Within r2SCAN+rVV10 with HSE06 band edges, a film of potassium(100) on beryllium silicon nitride (010) (remark: this method failed a lab check: a barrier's change between two metals on one substrate) is found to have an Ec − EF at the interface of 3.27 eV and an EF − Ev at the interface of 3.23 eV.
monoclinic Pb₂MnO₂Cl₂ (space group C2/m) was studied in r2SCAN+U+rVV10, where its hole DOS mass mdh equals 5.1 m_e, its effective DOS Nv (T = 300 K) equals 2.9e+20 cm⁻³ and its energy offset ΔE to the next same-spin valence band equals 0.63 eV.
orthorhombic Y₂CoIrGa (space group Imm2) was studied in r²SCAN, where its per-atom electron population of the occupied Ga(4s) states equals 1.2, its EF-referenced center of mass of the occupied Ga 4s partial DOS equals -6.87 eV, its per-atom electron population of the occupied Ga(4p) states equals 2.4 and its EF-referenced center of mass of the occupied Ga 4p partial DOS equals -2.72 eV.
orthorhombic La₂Mg₄RhPt (space group Amm2) was studied in r²SCAN, where its bulk modulus equals 60 GPa.
Ni(111) on ZrO2-ended BaZrO3(001) (cubic perovskite structure) was studied in r2SCAN+rVV10 (remark: this method failed a lab check: a work of adhesion's change between two substrates), where its interfacial work of separation equals 1.56 J/m², its work of adhesion (capped at twice the metal surface energy) equals 1.56 J/m² and its wetting angle equals 112 °.
the Sm₂O₂Se(01-11)/copper gallium sulfide (101) interface was studied in r2SCAN+rVV10, where its interfacial work of separation equals 0.570 J/m², its shortest nearest-neighbour distance across the interface equals 1.96 angstrom and its interfacial dipole equals -0.832 eV.
Within r2SCAN+rVV10, a-Al₃₅.₉Hf₇.₉O₂₉.₂N₂₇ (remark: a learned potential made the glass; this method failed its lab check; its conductivities tend to be low) is found to have a κAF(300 K) of 1.09 W/mK and a thermal diffusivity D at T = 300 K of 0.458 mm²/s.
Within r²SCAN, monoclinic Ag₅Sb (space group C2/m) is found to have a R(450 nm) of 68 %, a R(550 nm) of 65 %, a R(633 nm) of 67 % and a R(650 nm) of 68 %.
Within r²SCAN, orthorhombic CoCuPt₈ (space group Cmmm) is found to have a lowest optical phonon frequency at Γ (imaginary shown as negative) of 59.18 cm⁻¹.
Within r²SCAN, cubic Li₂RhSb (space group F-43m) is found to have a ΔEf of -0.60 eV/atom.
tetragonal Rb₄NpF₁₀ (space group I4/m) was studied in r2SCAN+U, where its computed full band gap of the gapped spin channel equals 2.36 eV.
Within r2SCAN+rVV10 with HSE06 band edges, a niobium iron antimonide (100)/barium stannate (100) heterostructure, fit 2 is found to have a valence-band offset (NbFeSb minus BaSnO₃) of 2.56 eV and a conduction-band offset (NbFeSb minus BaSnO₃) of 1.23 eV.